Computed values

formula, symmetry, theory, remark, result
CeNa2SbSe4, P2/m, r2SCAN+rVV10 shifted to the HSE06 gap, -, calculated optical absorption onset relative to E_g 0.73 eV; direct absorption onset at α = 10 μm⁻¹ 3.68 eV; α_direct at λ = 589 nm 0.48 per μm; ideal solar conversion efficiency of a 0.5 micron thick PV cell without phonon-assisted absorption 9.0 %
CrBiPoO6, P-31c, r2SCAN shifted to the HSE06 gap, -, calculated optical absorption onset relative to E_g 0.04 eV; direct absorption onset at α = 10 μm⁻¹ 1.67 eV; α_direct at λ = 589 nm 45 per μm; ideal solar conversion efficiency of a 0.5 micron thick PV cell without phonon-assisted absorption 30.9 %
In2GeTe6, C2/c, r2SCAN+rVV10 shifted to the HSE06 gap, -, calculated optical absorption onset relative to E_g 0.17 eV; direct absorption onset at α = 10 μm⁻¹ 1.70 eV; α_direct at λ = 589 nm 28 per μm; ideal solar conversion efficiency of a 0.5 micron thick PV cell without phonon-assisted absorption 28.1 %
TaEu2LaO6, C2/m, r2SCAN shifted to the HSE06 gap, -, calculated optical absorption onset relative to E_g 0.07 eV; direct absorption onset at α = 10 μm⁻¹ 2.68 eV; α_direct at λ = 589 nm 1.7 per μm; ideal solar conversion efficiency of a 0.5 micron thick PV cell without phonon-assisted absorption 20.4 %
AlCu2LaS4, I222, r2SCAN shifted to the HSE06 gap, -, calculated optical absorption onset relative to E_g 0.54 eV; direct absorption onset at α = 10 μm⁻¹ 2.42 eV; α_direct at λ = 589 nm 2.9 per μm; ideal solar conversion efficiency of a 0.5 micron thick PV cell without phonon-assisted absorption 20.1 %
NbHPo2, R3m, r2SCAN shifted to the HSE06 gap + spin-orbit coupling, -, calculated optical absorption onset relative to E_g 0.40 eV; direct absorption onset at α = 10 μm⁻¹ 1.59 eV; α_direct at λ = 589 nm 34 per μm; ideal solar conversion efficiency of a 0.5 micron thick PV cell without phonon-assisted absorption 19.8 %
TbSmO2Te, I4mm, r2SCAN shifted to the HSE06 gap, 4f levels left out, calculated optical absorption onset relative to E_g 1.04 eV; direct absorption onset at α = 10 μm⁻¹ 3.12 eV; α_direct at λ = 589 nm 0.00 per μm; ideal solar conversion efficiency of a 0.5 micron thick PV cell without phonon-assisted absorption 2.9 %
SrRaTe2, R-3m, r2SCAN+rVV10 shifted to the HSE06 gap, -, calculated optical absorption onset relative to E_g 0.52 eV; direct absorption onset at α = 10 μm⁻¹ 3.12 eV; α_direct at λ = 589 nm 0.00 per μm; ideal solar conversion efficiency of a 0.5 micron thick PV cell without phonon-assisted absorption 4.1 %
PbSe, P63/mmc, r2SCAN+rVV10 shifted to the HSE06 gap, -, calculated optical absorption onset relative to E_g 0.38 eV; direct absorption onset at α = 10 μm⁻¹ 1.49 eV; α_direct at λ = 589 nm 19 per μm; ideal solar conversion efficiency of a 0.5 micron thick PV cell without phonon-assisted absorption 5.0 %
RhAgF6, P-1, r2SCAN shifted to the HSE06 gap, -, calculated optical absorption onset relative to E_g 0.05 eV; direct absorption onset at α = 10 μm⁻¹ 1.62 eV; α_direct at λ = 589 nm 81 per μm; ideal solar conversion efficiency of a 0.5 micron thick PV cell without phonon-assisted absorption 29.2 %
LiPbCrO4, Imma, r2SCAN+U shifted to the HSE06 gap, -, calculated optical absorption onset relative to E_g 0.36 eV; direct absorption onset at α = 10 μm⁻¹ 3.49 eV; α_direct at λ = 589 nm 0.00 per μm; ideal solar conversion efficiency of a 0.5 micron thick PV cell without phonon-assisted absorption 8.9 %
NpTh3Sr3N8, R-3m, r2SCAN shifted to the HSE06 gap, -, calculated optical absorption onset relative to E_g 0.29 eV; direct absorption onset at α = 10 μm⁻¹ 3.10 eV; α_direct at λ = 589 nm 0.00 per μm; ideal solar conversion efficiency of a 0.5 micron thick PV cell without phonon-assisted absorption 9.3 %
GaCaSiH, P3m1, r2SCAN shifted to the HSE06 gap, -, calculated optical absorption onset relative to E_g 1.08 eV; direct absorption onset at α = 10 μm⁻¹ 2.13 eV; α_direct at λ = 589 nm 9.4 per μm; ideal solar conversion efficiency of a 0.5 micron thick PV cell without phonon-assisted absorption 7.6 %
TiIn3Mg2S8, R-3m, r2SCAN shifted to the HSE06 gap, -, calculated optical absorption onset relative to E_g 0.14 eV; direct absorption onset at α = 10 μm⁻¹ 2.06 eV; α_direct at λ = 589 nm 12 per μm; ideal solar conversion efficiency of a 0.5 micron thick PV cell without phonon-assisted absorption 12.7 %
Ta2AmO7, C2/m, r2SCAN shifted to the HSE06 gap, -, calculated optical absorption onset relative to E_g 0.28 eV; direct absorption onset at α = 10 μm⁻¹ 2.74 eV; α_direct at λ = 589 nm 4.6 per μm; ideal solar conversion efficiency of a 0.5 micron thick PV cell without phonon-assisted absorption 18.7 %
Sr4AsNTe, Cmcm, r2SCAN+rVV10 shifted to the HSE06 gap, -, calculated optical absorption onset relative to E_g 0.62 eV; direct absorption onset at α = 10 μm⁻¹ 2.57 eV; α_direct at λ = 589 nm 3.4 per μm; ideal solar conversion efficiency of a 0.5 micron thick PV cell without phonon-assisted absorption 18.8 %
Cs2LiP, Cmcm, r2SCAN+rVV10 shifted to the HSE06 gap, -, calculated optical absorption onset relative to E_g 0.38 eV; direct absorption onset at α = 10 μm⁻¹ 2.37 eV; α_direct at λ = 589 nm 0.63 per μm; ideal solar conversion efficiency of a 0.5 micron thick PV cell without phonon-assisted absorption 16.5 %
ZnSrPF, P4/nmm, r2SCAN shifted to the HSE06 gap, -, calculated optical absorption onset relative to E_g 1.55 eV; direct absorption onset at α = 10 μm⁻¹ 3.56 eV; α_direct at λ = 589 nm 0.017 per μm; ideal solar conversion efficiency of a 0.5 micron thick PV cell without phonon-assisted absorption 2.5 %
Mo2ZnO4, P-1, r2SCAN+U shifted to the HSE06 gap, -, calculated optical absorption onset relative to E_g 0.06 eV; direct absorption onset at α = 10 μm⁻¹ 1.45 eV; α_direct at λ = 589 nm 28 per μm; ideal solar conversion efficiency of a 0.5 micron thick PV cell without phonon-assisted absorption 30.6 %
NpK2SbTe4, P2/m, r2SCAN+rVV10 shifted to the HSE06 gap, -, calculated optical absorption onset relative to E_g 0.50 eV; direct absorption onset at α = 10 μm⁻¹ 2.29 eV; α_direct at λ = 589 nm 2.0 per μm; ideal solar conversion efficiency of a 0.5 micron thick PV cell without phonon-assisted absorption 18.1 %
Sn3Se2Cl2, C2/m, r2SCAN+rVV10 shifted to the HSE06 gap, -, calculated optical absorption onset relative to E_g 0.52 eV; direct absorption onset at α = 10 μm⁻¹ 1.97 eV; ideal solar conversion efficiency of a 0.5 micron thick PV cell without phonon-assisted absorption 18.3 %
TaNiLi4O6, C2, r2SCAN+U shifted to the HSE06 gap, -, calculated optical absorption onset relative to E_g 0.25 eV; direct absorption onset at α = 10 μm⁻¹ 3.24 eV; α_direct at λ = 589 nm 0.00 per μm; ideal solar conversion efficiency of a 0.5 micron thick PV cell without phonon-assisted absorption 6.4 %
MgBaSbH, P3m1, r2SCAN+rVV10 shifted to the HSE06 gap, -, calculated optical absorption onset relative to E_g 0.49 eV; direct absorption onset at α = 10 μm⁻¹ 2.84 eV; α_direct at λ = 589 nm 0.00 per μm; ideal solar conversion efficiency of a 0.5 micron thick PV cell without phonon-assisted absorption 6.3 %
Sr2BiSbS5, Cmc21, r2SCAN+rVV10 shifted to the HSE06 gap, -, calculated optical absorption onset relative to E_g 0.81 eV; direct absorption onset at α = 10 μm⁻¹ 1.97 eV; α_direct at λ = 589 nm 16 per μm; ideal solar conversion efficiency of a 0.5 micron thick PV cell without phonon-assisted absorption 10.9 %
UMnLi2Se4, P2/m, r2SCAN shifted to the HSE06 gap, -, calculated optical absorption onset relative to E_g 0.27 eV; direct absorption onset at α = 10 μm⁻¹ 2.27 eV; α_direct at λ = 589 nm 3.6 per μm; ideal solar conversion efficiency of a 0.5 micron thick PV cell without phonon-assisted absorption 19.7 %